crystal  symmetry  theory  remark  result
Ga2Al2AsP3  Pm  MACE-MPA-0+D3(BJ) (machine-learned potential)  -  cell volume (8 atoms) 166.7 Å³
C14H10FNOS  P-1  r2SCAN+rVV10  -  cell volume 548.2 Å³; number of atoms in the cell 56; volume per atom 9.790 Å³
Li2Pd3B  P4_332  r2SCAN  -  cell volume 310.8 Å³; number of formula units Z 4
Cd2BiSbO6  R-3  PET-OMat-S (machine-learned potential)  -  cell volume (hexagonal axes) 441.6 Å³; number of formula units Z 3
LiCu2VO4  I-42m  r2SCAN+U+rVV10  -  cell volume (16 atoms) 178.2 Å³
Ge2Sb2SeTe4  Cm  MACE-MPA-0 (machine-learned potential)  -  cell volume (Z = 2) 575.8 Å³
Ti4Cu2Al3Pt  Amm2  EAM (force field)  -  cell volume (20 atoms) 318.3 Å³
Zr2RhAu  P4/mmm  PET-MAD-S 1.6 (machine-learned potential)  doubtful: it relaxed to a cell whose proportions differ from the given one's by over 8%  cell volume (4 atoms) 75.59 Å³
SiSe2F5  C2/m  HSE06+D3(BJ)  -  cell volume 250.9 Å³; number of atoms in the cell 16
MnFeIr2  P4/mmm  r2SCAN  -  cell volume (Z = 1) 54.44 Å³
CsCu7Sn8  P-3m1  r2SCAN+rVV10  -  cell volume 343.5 Å³; number of atoms in the cell 16
LiAlGe7  P-43m  r2SCAN  -  cell volume 193.1 Å³; number of formula units Z 1
ZrSnPtS6  P3m1  r2SCAN+rVV10  -  cell volume (9 atoms) 193.1 Å³
TaMoSi3C5  R3m  HSE06  -  cell volume (hexagonal axes) 346.5 Å³; number of formula units Z 3; volume per atom 11.55 Å³
YTiC  P4/nmm  HSE06  -  cell volume 105.4 Å³; number of atoms in the cell 6; volume per atom 17.57 Å³
IrCoIn2  P4/mmm  PBEsol  -  cell volume (4 atoms) 62.39 Å³